According to r2SCAN, Rh5IrPd2 [I4/mmm] has a C11 of 404 GPa, a C12 of 193 GPa, a C13 of 193 GPa, a C33 of 368 GPa, a C44 of 147 GPa and a C66 of 163 GPa. At the r2SCAN level, orthorhombic Al3PdCa [No. 62] shows a cell volume per atom of 19.3 Å3/atom.